{"compound": "Ba2NH", "space_group": "R-3m", "system": "Si on N's site", "method": "r2SCAN with HSE06 band edges", "ZPL energy for hole capture by the -1 charge state [eV]": 1.37, "reorganization energy for hole capture by the q = -1 defect [eV]": 0.43, "avg. phonon energy (h⁺ capture at q = -1) [meV]": 42, "luminescence peak if a centre of charge -1 captures a hole radiatively [eV]": 0.94}
{"compound": "Zn2TeSe", "space_group": "P-4m2", "system": "V_Te defect", "method": "r2SCAN+rVV10 with HSE06 band edges", "ZPL energy for hole capture by the +1 charge state [eV]": 1.21, "reorganization energy for hole capture by the q = +1 defect [eV]": 1.16, "avg. phonon energy (h⁺ capture at q = +1) [meV]": 12, "Huang–Rhys factor S (lower bound, hole capture, q = +1)": 94.9, "classical nonradiative hole-trapping barrier (defect charge +1 before capture) [eV]": 0.00}
{"compound": "PbTeO3", "space_group": "P4_1", "system": "V_O defect, Wyckoff position 4a (0.12, 0.48, 0.6)", "method": "r2SCAN with HSE06 band edges", "zero-phonon line (ZPL) for electron capture at q = +1 [eV]": 1.99, "dFC (electron capture, initial charge state +1) [eV]": 0.73, "avg. phonon energy (e⁻ capture at q = +1) [meV]": 52, "classical ΔEb for nonradiative electron capture at charge +1 [eV]": 0.55, "PL band maximum ħω_max for radiative capture of a CBM electron in charge state +1 [eV]": 1.27, "luminescence band width at 300 K for capture of an electron by the defect with charge +1 [eV]": 0.52}
{"compound": "sinoite (Si2ON2)", "system": "Co_Si defect", "method": "DFT-HSE06", "ZPL energy for hole capture by the -2 charge state [eV]": 3.49, "reorganization energy for hole capture by the q = -2 defect [eV]": 0.78, "avg. phonon energy (h⁺ capture at q = -2) [meV]": 109, "Huang–Rhys factor S (lower bound, hole capture, q = -2)": 7.2, "classical nonradiative hole-trapping barrier (defect charge -2 before capture) [eV]": 2.34, "luminescence peak if a centre of charge -2 captures a hole radiatively [eV]": 2.71}
{"compound": "AgCu2TaSe4", "space_group": "P-42m", "system": "Se_i defect", "method": "r2SCAN+rVV10 with HSE06 band edges", "zero-phonon line (ZPL) for electron capture at q = +1 [eV]": 1.96, "dFC (electron capture, initial charge state +1) [eV]": 0.08, "PL band maximum ħω_max for radiative capture of a CBM electron in charge state +1 [eV]": 1.88, "luminescence band width at 300 K for capture of an electron by the defect with charge +1 [eV]": 0.15}
{"compound": "HgCdS2", "space_group": "Pmn21", "system": "S on Cd's site", "method": "r2SCAN+rVV10 with HSE06 band edges", "remark": "further charges may be stable", "ZPL energy for hole capture by the 0 charge state [eV]": 0.78, "reorganization energy for hole capture by the q = 0 defect [eV]": 0.57, "avg. phonon energy (h⁺ capture at q = 0) [meV]": 16, "classical nonradiative hole-trapping barrier (defect charge 0 before capture) [eV]": 0.02}
{"compound": "Ba6SnNb4O18", "space_group": "R-3m", "system": "N on O's site, site 18h at 0.16 0.84 0.69", "method": "r2SCAN with HSE06 band edges", "zero-phonon line (ZPL) for electron capture at q = 0 [eV]": 3.09, "dFC (electron capture, initial charge state 0) [eV]": 1.27, "avg. phonon energy (e⁻ capture at q = 0) [meV]": 54, "HR factor S, lower limit (e⁻ capture, charge state 0)": 23.7, "PL band maximum ħω_max for radiative capture of a CBM electron in charge state 0 [eV]": 1.82}
{"compound": "dolomite-type BaTi(BO3)2", "space_group": "R-3", "system": "Sm on Ba's site", "method": "r2SCAN with HSE06 band edges", "remark": "further charges may be stable; The perfect crystal gains by a distortion that a defect or a carrier set off in another calculation, so it is probably unstable at 0 K, and these numbers are for the undistorted form", "ZPL energy for hole capture by the 0 charge state [eV]": 3.28, "reorganization energy for hole capture by the q = 0 defect [eV]": 0.97, "avg. phonon energy (h⁺ capture at q = 0) [meV]": 92, "classical nonradiative hole-trapping barrier (defect charge 0 before capture) [eV]": 1.38, "luminescence peak if a centre of charge 0 captures a hole radiatively [eV]": 2.31, "luminescence band width at 300 K for capture of a hole by the defect with charge 0 [eV]": 0.72}
{"compound": "Ca3WO6", "space_group": "R-3", "system": "Ca_W defect, 3b site (0, 0, 0.5)", "method": "r2SCAN with HSE06 band edges", "remark": "further charges may be stable", "zero-phonon line (ZPL) for electron capture at q = -1 [eV]": 2.98, "dFC (electron capture, initial charge state -1) [eV]": 0.56, "avg. phonon energy (e⁻ capture at q = -1) [meV]": 59, "HR factor S, lower limit (e⁻ capture, charge state -1)": 9.5, "PL band maximum ħω_max for radiative capture of a CBM electron in charge state -1 [eV]": 2.42}
{"compound": "K2Ag4S3", "space_group": "C2/m", "system": "S vacancy, site 4i at 0.03 0 0.78", "method": "r2SCAN with HSE06 band edges", "remark": "further charges may be stable", "zero-phonon line (ZPL) for electron capture at q = +2 [eV]": 0.56, "dFC (electron capture, initial charge state +2) [eV]": 0.75, "avg. phonon energy (e⁻ capture at q = +2) [meV]": 14, "HR factor S, lower limit (e⁻ capture, charge state +2)": 55.5, "classical ΔEb for nonradiative electron capture at charge +2 [eV]": 0.01}
{"compound": "Ba2ZnBi2", "space_group": "Ibam", "system": "Bi_Zn defect", "method": "r2SCAN+rVV10 with HSE06 band edges", "ZPL energy for hole capture by the 0 charge state [eV]": 0.38, "reorganization energy for hole capture by the q = 0 defect [eV]": 0.30, "avg. phonon energy (h⁺ capture at q = 0) [meV]": 10, "Huang–Rhys factor S (lower bound, hole capture, q = 0)": 29.7, "classical nonradiative hole-trapping barrier (defect charge 0 before capture) [eV]": 0.01}
{"compound": "Cs2GeCl6", "space_group": "Fm-3m", "system": "Ge_i defect", "method": "r2SCAN+rVV10 with HSE06 band edges", "remark": "further charges may be stable", "zero-phonon line (ZPL) for electron capture at q = +3 [eV]": 1.83}
{"compound": "Zr2Se3S", "space_group": "Pmn2_1", "system": "V_S defect", "method": "r2SCAN+rVV10 with HSE06 band edges", "remark": "further charges may be stable", "ZPL energy for hole capture by the +1 charge state [eV]": 0.85, "reorganization energy for hole capture by the q = +1 defect [eV]": 0.18, "luminescence peak if a centre of charge +1 captures a hole radiatively [eV]": 0.67, "luminescence band width at 300 K for capture of a hole by the defect with charge +1 [eV]": 0.23}
{"compound": "La3Mo4O16F", "space_group": "P-1", "system": "H_i defect", "method": "r2SCAN with HSE06 band edges", "ZPL energy for hole capture by the 0 charge state [eV]": 3.83, "reorganization energy for hole capture by the q = 0 defect [eV]": 1.45, "avg. phonon energy (h⁺ capture at q = 0) [meV]": 83, "Huang–Rhys factor S (lower bound, hole capture, q = 0)": 17.5, "classical nonradiative hole-trapping barrier (defect charge 0 before capture) [eV]": 0.97, "luminescence peak if a centre of charge 0 captures a hole radiatively [eV]": 2.37}
{"compound": "SrIn2S4", "space_group": "Fddd", "system": "Sn_In defect, 32h site at (0.12, 0.25, 0.49)", "method": "r2SCAN+rVV10 with HSE06 band edges", "ZPL energy for hole capture by the 0 charge state [eV]": 2.42, "reorganization energy for hole capture by the q = 0 defect [eV]": 0.81, "avg. phonon energy (h⁺ capture at q = 0) [meV]": 29, "Huang–Rhys factor S (lower bound, hole capture, q = 0)": 28.2, "classical nonradiative hole-trapping barrier (defect charge 0 before capture) [eV]": 0.80, "luminescence peak if a centre of charge 0 captures a hole radiatively [eV]": 1.61}
{"compound": "orthorhombic SiP", "space_group": "Cmc21", "system": "O on P's site, site 4a at 0 0.11 0.35", "method": "r2SCAN+rVV10 with HSE06 band edges", "zero-phonon line (ZPL) for electron capture at q = 0 [eV]": 1.02, "dFC (electron capture, initial charge state 0) [eV]": 0.59, "avg. phonon energy (e⁻ capture at q = 0) [meV]": 25, "HR factor S, lower limit (e⁻ capture, charge state 0)": 23.4, "classical ΔEb for nonradiative electron capture at charge 0 [eV]": 0.08, "PL band maximum ħω_max for radiative capture of a CBM electron in charge state 0 [eV]": 0.43}
{"compound": "La4Bi2S9", "space_group": "Pnma", "system": "V_Bi defect, on the 4c site with fractional coordinates (0.43, 0.25, 0.44)", "method": "r2SCAN+rVV10 with HSE06 band edges", "remark": "further charges may be stable", "zero-phonon line (ZPL) for electron capture at q = -2 [eV]": 0.94, "dFC (electron capture, initial charge state -2) [eV]": 0.43, "avg. phonon energy (e⁻ capture at q = -2) [meV]": 27, "HR factor S, lower limit (e⁻ capture, charge state -2)": 15.9, "classical ΔEb for nonradiative electron capture at charge -2 [eV]": 0.15, "PL band maximum ħω_max for radiative capture of a CBM electron in charge state -2 [eV]": 0.51}
{"compound": "Bi3Ga5O12", "space_group": "Ia-3d", "system": "Sn on Bi's site", "method": "r2SCAN with HSE06 band edges", "zero-phonon line (ZPL) for electron capture at q = 0 [eV]": 2.25, "dFC (electron capture, initial charge state 0) [eV]": 1.15, "avg. phonon energy (e⁻ capture at q = 0) [meV]": 50, "HR factor S, lower limit (e⁻ capture, charge state 0)": 23.1, "classical ΔEb for nonradiative electron capture at charge 0 [eV]": 0.26, "PL band maximum ħω_max for radiative capture of a CBM electron in charge state 0 [eV]": 1.10}
{"compound": "Mg2SnGeP4", "space_group": "I-4", "system": "O_P defect", "method": "r2SCAN with HSE06 band edges", "ZPL energy for hole capture by the -1 charge state [eV]": 1.17, "reorganization energy for hole capture by the q = -1 defect [eV]": 0.39, "avg. phonon energy (h⁺ capture at q = -1) [meV]": 29, "Huang–Rhys factor S (lower bound, hole capture, q = -1)": 13.4, "classical nonradiative hole-trapping barrier (defect charge -1 before capture) [eV]": 0.40, "luminescence peak if a centre of charge -1 captures a hole radiatively [eV]": 0.78}
{"compound": "Sn3O4", "space_group": "P2_1/c", "system": "Cl_O defect, at (0.23, 0.68, 0.5) on a 4e lattice site", "method": "r2SCAN+rVV10 with HSE06 band edges", "ZPL energy for hole capture by the 0 charge state [eV]": 2.09, "reorganization energy for hole capture by the q = 0 defect [eV]": 0.45, "avg. phonon energy (h⁺ capture at q = 0) [meV]": 38, "Huang–Rhys factor S (lower bound, hole capture, q = 0)": 11.9, "classical nonradiative hole-trapping barrier (defect charge 0 before capture) [eV]": 1.49, "luminescence peak if a centre of charge 0 captures a hole radiatively [eV]": 1.64}
{"compound": "3C-SiC", "system": "Ni_Si defect", "method": "DFT-HSE06", "zero-phonon line (ZPL) for electron capture at q = 0 [eV]": 1.24, "dFC (electron capture, initial charge state 0) [eV]": 0.27, "avg. phonon energy (e⁻ capture at q = 0) [meV]": 82, "HR factor S, lower limit (e⁻ capture, charge state 0)": 3.3, "classical ΔEb for nonradiative electron capture at charge 0 [eV]": 0.87, "PL band maximum ħω_max for radiative capture of a CBM electron in charge state 0 [eV]": 0.97}
{"compound": "La2MgTiO6", "space_group": "P21/c", "system": "Al on Mg's site", "method": "r2SCAN with HSE06 band edges", "remark": "further charges may be stable", "ZPL energy for hole capture by the 0 charge state [eV]": 4.39, "reorganization energy for hole capture by the q = 0 defect [eV]": 0.34, "avg. phonon energy (h⁺ capture at q = 0) [meV]": 70, "Huang–Rhys factor S (lower bound, hole capture, q = 0)": 4.9, "classical nonradiative hole-trapping barrier (defect charge 0 before capture) [eV]": 11.90, "luminescence peak if a centre of charge 0 captures a hole radiatively [eV]": 4.04}
{"compound": "Ba2CaWO6", "space_group": "I4/m", "system": "Ba_Ca defect", "method": "r2SCAN with HSE06 band edges", "zero-phonon line (ZPL) for electron capture at q = +1 [eV]": 3.11, "dFC (electron capture, initial charge state +1) [eV]": 1.43, "avg. phonon energy (e⁻ capture at q = +1) [meV]": 57, "classical ΔEb for nonradiative electron capture at charge +1 [eV]": 0.49, "PL band maximum ħω_max for radiative capture of a CBM electron in charge state +1 [eV]": 1.68, "luminescence band width at 300 K for capture of an electron by the defect with charge +1 [eV]": 0.75}
{"compound": "diamond (C)", "system": "Li_C defect", "method": "r2SCAN with HSE06 band edges", "zero-phonon line (ZPL) for electron capture at q = 0 [eV]": 2.86, "dFC (electron capture, initial charge state 0) [eV]": 0.36, "avg. phonon energy (e⁻ capture at q = 0) [meV]": 69, "PL band maximum ħω_max for radiative capture of a CBM electron in charge state 0 [eV]": 2.50}